{"compound": "Bi3F10Rb", "space_group": "#225", "method": "r2SCAN meta-GGA", "net magnetic moment [μB per formula unit]": 0.00}
{"compound": "Hg2In4Sn3", "space_group": "#139", "method": "r2SCAN meta-GGA", "magnetic moment [μB/formula unit]": 0.00}
{"compound": "Al2CuGaGe6Li2N12", "space_group": "#7", "method": "r2SCAN meta-GGA", "magnetic moment per formula unit [μB]": 0.00}
{"compound": "F6VZr", "space_group": "#225", "method": "r2SCAN+U", "total magnetic moment [μB per formula unit]": 0.00}
{"compound": "Er5Si3", "space_group": "#193", "method": "r2SCAN meta-GGA", "remark": "4f moments left out", "magnetic moment [μB per formula unit]": 0.00}
{"compound": "B2 GaRu", "space_group": "#221", "method": "DFT (PBE)", "total spin moment per formula unit [μB]": 0.00}
{"compound": "L12-ordered CoNi3", "method": "vdW-DF2", "total spin moment [μB per formula unit]": 3.57}
{"compound": "Gd5Si3", "space_group": "#193", "method": "HSEsol", "total spin moment [μB per formula unit]": 37.99}
{"compound": "LiRh4Sc3", "space_group": "#229", "method": "r2SCAN meta-GGA", "total spin moment [μB per formula unit]": 0.00}
{"compound": "Ba2IrLaO6", "space_group": "#12", "method": "vdW-DF2", "remark": "other calculations of this phase find no net moment", "total spin moment [μB/formula unit]": 2.0}
{"compound": "Br4S9V4", "space_group": "#129", "method": "r2SCAN meta-GGA", "net moment per formula unit [μB]": 0.00}
{"compound": "Bi2OSe2", "space_group": "P4/nmm", "method": "HSE06+D3", "total magnetic moment per formula unit [μB]": 0.00}
{"compound": "BaCo2N2", "space_group": "I4/mcm", "method": "r2SCAN meta-GGA", "remark": "the magnetic order is undecided", "total spin moment [μB/formula unit]": 0.00}
{"compound": "Cr3B4", "space_group": "Immm", "method": "DFT (PBEsol)", "magnetic moment [μB per formula unit]": 0.00}
{"compound": "AmClO", "space_group": "#129", "method": "HSE06 hybrid DFT", "total magnetic moment [μB/formula unit]": 6.0}
{"compound": "BiSb2Te3", "space_group": "#164", "method": "HSE06+D3", "net moment per formula unit [μB]": 0.00}